DFT results

formula & symmetry & case & functional & result \\
\hline
C$_{10}$H$_{16}$CdN$_6$NiO$_2$ & C2/c, No. 15 & - & r2SCAN+rVV10 & d$_{NN}$(N–H) 1.02 Å; d$_{NN}$(C–H) 1.09 Å; d$_{NN}$(C–N) 1.16 Å; d$_{NN}$(C–O) 1.41 Å; d$_{NN}$(Ni–C) 1.83 Å; d$_{NN}$(Cd–N) 2.33 Å \\
HfNbPtS6 & P3m1 & - & PBEsol+DMFT & maximum long-time d-shell magnetic moment in the paramagnetic phase 0.229 Bohr magnetons; largest equal-time local magnetic moment of any d shell 1.682 Bohr magnetons; mass enhancement factor 1.163 \\
PuBa$_2$S$_6$ & P4$_2$/nmc, No. 137 & - & r2SCAN+rVV10 & basal-plane hole effective mass 1.1 m0; hole mass parallel to the c-axis 40 m0 \\
Zn$_8$Ag$_3$Y$_3$ & Immm, No. 71 & - & DFT (r2SCAN) & color coordinate L* 84; CIE a* 0.00; CIE 1976 b* coordinate 5; chroma C* 5 \\
Ac$_2$YTl$_3$S$_6$ & C2/m, No. 12 & - & r2SCAN+rVV10 & conduction-band effective mass 0.91 m0 \\
BaAg2GeS4 & P3121 & - & hybrid DFT (HSE06) & calculated lowest direct bandgap 2.53 eV \\
MgZr3Ti2 & P4/mmm & (110) surface, 8.5 Å film & r2SCAN+SOC & DOS within ~0.2 eV of E$_F$ 1.399 states/eV per atom \\
Pu$_3$CSb & Pm$\bar{3}$m, No. 221 & - & DFT (r2SCAN) & electronic density of states N(E$_F$) with SO coupling 1.07 per eV per atom \\
triclinic W$_2$La$_2$O$_9$ & - & electron transport & HSE06 with spin–orbit coupling & Seebeck coefficient α for a doping density of 1e+18/cm³ at 300 K -661 uV/K; Seebeck coefficient α for a doping density of 1e+19/cm³ at 300 K -463 uV/K; Seebeck coefficient α for a doping density of 1e+20/cm³ at 300 K -268 uV/K; Seebeck coefficient α for a doping density of 1e+21/cm³ at 300 K -88 uV/K \\
GaAl & R$\bar{3}$m, No. 166 & - & DFT-PBEsol & cell volume per atom 16.7 Å^3/atom \\
BaTeO4 & P21/c & (001) surface, 6.8 Å film & DFT (r2SCAN) & surface IP 5.56 eV \\
Pb2Mg2SSe3 & P4mm & +3% biaxial strain in the (110) plane, other dimensions held & SG4 & calculated VBM–CBM gap 0.86 eV \\